Simulation summary

Task: estimate the DFT (r2SCAN) result for Y3GaC3 [#51].
Answer: formation energy per atom -0.5 eV per atom

Q: What does DFT (r2SCAN) give for Nb2Rh2InSb [#122]?
A: The distance to the convex hull is 0.0 meV atom⁻¹, the energy of cohesion is 5.32 eV per atom, the mass density is 8.91 g/cm^3 and the energy of formation including the spin-orbit interaction is -0.536 eV per atom.

Task: estimate the DFT (r2SCAN) result for Sc2Pd5Au [#55].
Answer: imaginary part of the interband dielectric function at 3 eV 14 and imaginary part of the interband dielectric function at 5 eV 7.4

Task: estimate the HLE16 result for BaNiTe2O8 [#148] (two-up, one-down spin sequence).
Answer: largest local spin magnetic moment μ_spin 1.502 μ_B

Task: estimate the DFT (r2SCAN) result for Pt9In2Al [#123].
Answer: imaginary part of the interband dielectric function at 3 eV 14 and imaginary part of the interband dielectric function at 5 eV 7.0

Task: estimate the hybrid DFT (HSE06) result for SmBi3S6 [#11] (remark: 4f levels left out).
Answer: calculated energy band gap 1.8 eV

Q: What does DFT (r2SCAN) give for Ta5AlSi2 [#140]?
A: The ⟨ε2^inter⟩ (800–2500 nm) is 42.

Task: estimate the DFT (r2SCAN) result for Hf4Pd3Pt [Pm].
Answer: average atomic basin volume of hafnium from Bader analysis 14.1 Å³, average atomic basin volume of palladium from Bader analysis 22.3 Å³ and average atomic basin volume of platinum from Bader analysis 25.1 Å³

Q: What does r2SCAN+U+rVV10 give for Ba2MnBr6 [P21/c]?
A: The Néel transition temperature is 2.3 K, the magnetic ordering temperature in the mean-field approximation is 3.1 K, the ΘCW is -3.8 K, the total magnon bandwidth W_mag is 0.37 meV, the spin-wave velocity along the fastest direction is 0.27 km/s and the lowest magnon velocity is 0.16 km/s.

Q: What does DFT (r2SCAN) give for Zr2CuSb3 [#11]?
A: The magnetic moment is 0.0 Bohr magnetons per atom.

Task: estimate the DFT (r2SCAN) result for DyIrSi3 [#107].
Answer: mean Bader charge on dysprosium atoms 1.69 e, mean Bader charge on iridium atoms -2.72 e and mean Bader charge on silicon atoms 0.34 e

Experimentally, MnCo2Si (Fm-3m) has an ordered moment of 3.57 μB (Heusler, for Mn).
Task: estimate the HSE12s result for L21 MnCo2Si.
Answer: density of states N(E) averaged over approximately EF ± 0.4 eV 0.538 states/eV per atom, degree of spin polarisation around EF -53.45 % and largest local spin magnetic moment μ_spin 3.747 μ_B

Task: estimate the DFT (r2SCAN) result for Zr11Co4Al9 [#65].
Answer: magnetic moment 0.0 Bohr magnetons per atom

Q: What does DFT (r2SCAN) give for Ba2Ir2Ge2B [#12]?
A: The stiffness matrix element C46 is -0.4 GPa.

Q: What does hybrid DFT (HSE06) give for CaCdHf2O6 [#44]?
A: The average electron effective mass is 0.46 m_0.

Q: What does r2SCAN with HSE06 band edges give for a vacant cesium site (Va(Cs)) in Cs4Mg3H10 [#64] (Wyckoff site 8f, x = 0, y = 0.05, z = 0.36, chemical potentials fixed by the decomposition phases)?
A: The formation energy (EF = Eg/2) is 2.12 eV.

Task: estimate the DFT (r2SCAN) result for CsGe [#142].
Answer: average electron effective mass 0.65 m_0

Task: estimate the DFT (r2SCAN) result for SrPd2SnP [#129].
Answer: ħω_p (intraband, unscreened) 4.92 eV, lowest principal unscreened plasma frequency 4.53 eV, lowest plasmon frequency 13.29 eV, −ε′/ε″ (633 nm) 0.74, solar absorptance of an opaque sample 39 % and visible light transmittance of a 10 nm film 47 %

Q: What does r2SCAN with HSE06 band edges give for La on Al's site in YAG (Y3Al5O12) [Ia-3d] (site 16a at 0 0 0) (remark: further charges may be stable)?
A: The trap level Et − Ev (+1/0) is 0.96 eV and the trap depth Ec − Et (+1/0) is 5.30 eV.

Task: estimate the r2SCAN+rVV10 with HSE06 band edges result for hydrogen in an interstitial position (H(i)) in CdZn4Te4Se [#44].
Answer: emission FWHM at room temperature for electron capture in charge state 0 0.45 eV

Q: What does r2SCAN with hybrid band edges give for Ta0.7Si0.3O2.35 on top of GaN (remark: a learned potential made the glass; this method failed a lab check: barrier for electrons)?
A: The electron barrier from the semiconductor into the insulator is 1.456 eV.

Task: estimate the r2SCAN+U result for AgNiAuO4 [#74].
Answer: average phonon frequency of the Ag atoms 98 cm^-1, average phonon frequency of the Ni atoms 229 cm^-1, average phonon frequency of the Au atoms 179 cm^-1 and average phonon frequency of the O atoms 407 cm^-1

Task: estimate the r2SCAN+rVV10 shifted to the HSE06 gap result for C3H10N2O5 [#33].
Answer: direct absorption onset at α = 1 μm⁻¹ 5.89 eV, calculated onset energy in excess of the band gap Eg 0.07 eV, direct absorption onset at α = 10 μm⁻¹ 6.17 eV, direct-transition absorption coefficient α(589 nm) 0.00 per μm and ideal PCE at 0.5 μm absorber thickness (direct transitions only) 0.0 %

Q: What does r2SCAN+rVV10 give for K2CaHgCl6 [#146]?
A: The hole effective mass in the ab plane is 2.7 m_0 and the mh* along c is 1.8 m_0.